We ran DFT-r2SCAN on Zr5Al in P4/mmm, No. 123 and found that its Zr 4d electron count per atom (filled states) is 3.1, its occupied Zr 4d band center relative to the Fermi level is -1.47 eV, its Al 3p electron count per atom (filled states) is 2.3 and its occupied Al 3p band center relative to the Fermi level is -2.62 eV.
When Ba3Bi2FeO9 in P-3m1 is calculated with r²SCAN+U, the Ba 5p electron count per atom (filled states) is 5.9, the occupied Ba 5p band center relative to the Fermi level is -12.01 eV, the Bi 6s electron count per atom (filled states) is 1.2, the occupied Bi 6s band center relative to the Fermi level is -9.47 eV, the Bi 6p electron count per atom (filled states) is 1.1 and the occupied Bi 6p band center relative to the Fermi level is -5.25 eV.
When Hg5Te4Se in R3m, No. 160 is calculated with r²SCAN+rVV10, the Se 4p electron count per atom (filled states) is 4.9 and the occupied Se 4p band center relative to the Fermi level is -2.81 eV.
When InGa7O12 in P-1, No. 2 is calculated with DFT-r2SCAN, the Ga 4p electron count per atom (filled states) is 0.7, the Ga 4p-band center vs. VBM (occupied states) is -3.38 eV, the O 2p electron count per atom (filled states) is 4.9 and the O 2p-band center vs. VBM (occupied states) is -2.33 eV.
We ran r²SCAN+rVV10 on Rb2Cd2PdBr8 in C2/m, No. 12 and found that its Br 4p electron count per atom (filled states) is 5.5 and its Br 4p-band center vs. VBM (occupied states) is -1.92 eV.
When C21H12OS2 in P2/c, No. 13 is calculated with r²SCAN+rVV10, the C 2p electron count per atom (filled states) is 2.7, the C 2p-band center vs. VBM (occupied states) is -5.53 eV, the H 1s electron count per atom (filled states) is 0.7, the H 1s-band center vs. VBM (occupied states) is -6.71 eV, the O 2p electron count per atom (filled states) is 4.5 and the O 2p-band center vs. VBM (occupied states) is -4.68 eV.
We ran r²SCAN+rVV10 on Tl2Pb3HgCl8 in R3m, No. 160 and found that its Hg 5d electron count per atom (filled states) is 10, its Hg 5d-band center vs. VBM (occupied states) is -4.12 eV, its Cl 3p electron count per atom (filled states) is 5.5 and its Cl 3p-band center vs. VBM (occupied states) is -2.77 eV.
We ran r²SCAN+rVV10 on NH4C2HO4 in P21/c, No. 14 and found that its N 2p electron count per atom (filled states) is 4.2 and its N 2p-band center vs. VBM (occupied states) is -6.86 eV.
We ran DFT-r2SCAN on YAu3Si2 in C2/m, No. 12 and found that its Y 4d electron count per atom (filled states) is 2.1, its occupied Y 4d band center relative to the Fermi level is -3.03 eV, its Au 5d electron count per atom (filled states) is 9.6, its occupied Au 5d band center relative to the Fermi level is -5.32 eV, its Si 3p electron count per atom (filled states) is 3.2 and its occupied Si 3p band center relative to the Fermi level is -3.92 eV.
When aminopyrine in P21, No. 4 is calculated with r²SCAN+rVV10, the N 2p electron count per atom (filled states) is 3.5 and the N 2p-band center vs. VBM (occupied states) is -4.24 eV.
When BaCuP2O7 in P-1 is calculated with r²SCAN+U, the O 2p electron count per atom (filled states) is 5.1 and the O 2p-band center vs. VBM (occupied states) is -2.87 eV.
We ran DFT-r2SCAN on Ag2SnF6 in P42/mnm and found that its F 2p electron count per atom (filled states) is 5.6 and its F 2p-band center vs. VBM (occupied states) is -4.20 eV.